First-principles data

r2SCAN+rVV10 gives a neutral Ag vacancy in AgInTe2 (I-42d) (Ag-rich) an energy of formation with atoms fixed at their unrelaxed positions of 0.77 eV.

r2SCAN gives a neutral S-site vacancy (V_S) in sulvanite-type NbCu3S4 (S-rich) an energy of formation with atoms fixed at their unrelaxed positions of 4.24 eV and a Δμ_tot of 0.0 μB.

r2SCAN predicts that a neutral vanadium-site vacancy (v_V) in alpha-V2C (V-rich) has an energy of formation with atoms fixed at their unrelaxed positions of 4.79 eV and a Δμ_tot of 0.0 μB.

r2SCAN gives a neutral F-site vacancy (V_F) in HfBa3F10 (Cmcm, #63) (site 8f at 0 0.4 0.04, F-rich) an energy of formation with atoms fixed at their unrelaxed positions of 6.56 eV and a Δμ_tot of 1 μB.

r2SCAN predicts that a neutral B-site vacancy (V_B) in AlB2-type ZrB2 (B-rich) has an energy of formation with atoms fixed at their unrelaxed positions of 3.66 eV and a Δμ_tot of 0.0 μB.

r2SCAN gives a neutral Mn-site vacancy (V_Mn) in Heusler GaMnCo2 (Fm-3m, #225) (Mn-rich) (remark: ends as Co on Mn's site beside a vacancy of Co) an energy of formation with atoms fixed at their unrelaxed positions of 2.62 eV and a Δμ_tot of 3.5 μB.

r2SCAN+rVV10 predicts that a neutral P-site vacancy (V_P) in Cs2SiP2 (Ibam, #72) (P-rich) has an energy of formation with atoms fixed at their unrelaxed positions of 2.98 eV and a Δμ_tot of 1 μB.

r2SCAN+rVV10 predicts that a neutral Se-site vacancy (V_Se) in TaBaSe3 (P63/mmc, #194) (Se-rich) has an energy of formation with atoms fixed at their unrelaxed positions of 3.42 eV and a Δμ_tot of 0.0 μB.

r2SCAN predicts that a neutral Y-site vacancy (V_Y) in Ga4Au7Y3 (C2/m, #12) (site 2a at 0 0 0, Y-rich) has an energy of formation with atoms fixed at their unrelaxed positions of 3.10 eV.

r2SCAN gives a neutral Mg-site vacancy (V_Mg) in Nb6Mg3O11 (P-3m1, #164) (site 1a at 0 0 0, Mg-rich) an energy of formation with atoms fixed at their unrelaxed positions of 5.08 eV.

r2SCAN+rVV10 predicts that a neutral Rh-site vacancy (V_Rh) in RhCa4 (Cmce, #64) (Rh-rich) has an energy of formation with atoms fixed at their unrelaxed positions of 0.88 eV and a Δμ_tot of 0.0 μB.

r2SCAN predicts that a neutral Sb-site vacancy (V_Sb) in RhSb (Pnma, #62) (Sb-rich) has an energy of formation with atoms fixed at their unrelaxed positions of 2.66 eV and a Δμ_tot of 0.0 μB.

r2SCAN predicts that a neutral H-site vacancy (V_H) in MgEuH4 (Cmc21, #36) (site 4a at 0 0.07 0.6, H-rich) has an energy of formation with atoms fixed at their unrelaxed positions of 1.17 eV and a Δμ_tot of -1 μB.

r2SCAN predicts that a neutral Ca-site vacancy (V_Ca) in Al4CaO7 (C2/c, #15) (Ca-rich) has an energy of formation with atoms fixed at their unrelaxed positions of 12.15 eV.

r2SCAN predicts that a neutral Si vacancy in Fe6GaSi (P4/mmm) (Si-rich) (remark: ends as Fe on Si's site beside a vacancy of Fe) has an energy of formation with atoms fixed at their unrelaxed positions of 3.03 eV.

r2SCAN predicts that a neutral S-site vacancy (V_S) in Ge2TeS (P21/m, #11) (S-rich) (remark: Another defect let the crystal relax to a form that is 6 meV per atom lower, so the crystal is unstable at 0 K) has an energy of formation with atoms fixed at their unrelaxed positions of 2.31 eV and a Δμ_tot of 0.0 μB.

r2SCAN predicts that a neutral O vacancy in Zn3Ta2O8 (C2/c) (site 8f at 0.2 0.38 0.35, O-rich) has an energy of formation with atoms fixed at their unrelaxed positions of 5.99 eV and a Δμ_tot of 0.0 μB.

r2SCAN predicts that a neutral Ba-site vacancy (V_Ba) in IrBaF6 (R-3, #148) (Ba-rich) has an energy of formation with atoms fixed at their unrelaxed positions of 11.25 eV and a Δμ_tot of 2 μB.

r2SCAN predicts that a neutral Ni-site vacancy (V_Ni) in Sn2RhNiSr (P4/nmm, #129) (Ni-rich) has an energy of formation with atoms fixed at their unrelaxed positions of 0.64 eV and a Δμ_tot of 0.0 μB.

r2SCAN gives a neutral Ta-site vacancy (v_Ta) in VTaO5 (P21/c, #14) (site 4e at 0.06 0.25 0.36, Ta-rich) an energy of formation with atoms fixed at their unrelaxed positions of 21.08 eV and a Δμ_tot of 1 μB.

r2SCAN predicts that a neutral F-site vacancy (V_F) in CuBiF6 (R-3, #148) (F-rich) has an energy of formation with atoms fixed at their unrelaxed positions of 2.53 eV and a Δμ_tot of 1 μB.

r2SCAN gives a neutral O-site vacancy (V_O) in TiAl4O8 (C2/m, #12) (site 4i at 0.36 0 0.54, O-rich) an energy of formation with atoms fixed at their unrelaxed positions of 7.33 eV and a Δμ_tot of 2 μB.

r2SCAN predicts that a neutral Ni-site vacancy (v_Ni) in NiVP (Pnma, #62) (Ni-rich) has an energy of formation with atoms fixed at their unrelaxed positions of 1.14 eV and a Δμ_tot of 0.2 μB.

r2SCAN gives a neutral P-site vacancy (V_P) in luzonite-type Ga3InP4 (P-43m, #215) (P-rich) an energy of formation with atoms fixed at their unrelaxed positions of 3.91 eV and a Δμ_tot of 1 μB.

r2SCAN predicts that a neutral O-site vacancy (V_O) in WO3 (P-421m, #113) (site 4e at 0.24 0.74 0.51, O-rich) has an energy of formation with atoms fixed at their unrelaxed positions of 6.10 eV and a Δμ_tot of 0.0 μB.

r2SCAN gives a neutral O-site vacancy (V_O) in GaNdO3 (Pnma, #62) (site 4c at 0.48 0.25 0.58, O-rich) an energy of formation with atoms fixed at their unrelaxed positions of 5.88 eV and a change in total magnetization ΔM (4f moments not counted) of 0.0 μB.

r2SCAN predicts that a neutral Ta vacancy in η-Ta2N3 (Pnma) (site 4c at 0.02 0.25 0.19, Ta-rich) (remark: Another defect let the crystal relax to a form that is 3 meV per atom lower, so the crystal may be unstable, though in a metal so small a gain may come from the sampling of k-points) has an energy of formation with atoms fixed at their unrelaxed positions of 7.14 eV and a Δμ_tot of 0.0 μB.

r2SCAN gives a neutral Mg vacancy in orthorhombic MgSiN2 (Pna21) (Mg-rich) an energy of formation with atoms fixed at their unrelaxed positions of 7.28 eV and a Δμ_tot of 2 μB.

r2SCAN gives a neutral Ga-site vacancy (V_Ga) in GaPtPdSc (F-43m, #216) (Ga-rich) an energy of formation with atoms fixed at their unrelaxed positions of 2.21 eV.

r2SCAN gives a neutral Al-site vacancy (V_Al) in AlGa7O12 (P-1, #2) (Al-rich) an energy of formation with atoms fixed at their unrelaxed positions of 14.66 eV and a Δμ_tot of 3 μB.

r2SCAN gives a neutral O-site vacancy (V_O) in YLaO3 (Ibca, #73) (site 16f at 0.13 0.1 0.85, O-rich) an energy of formation with atoms fixed at their unrelaxed positions of 7.00 eV and a Δμ_tot of 0.0 μB.

r2SCAN predicts that a neutral Ir-site vacancy (V_Ir) in AlIrCe (Pnma, #62) (Ir-rich) has an energy of formation with atoms fixed at their unrelaxed positions of 2.93 eV and a Δμ_tot of 0.9 μB.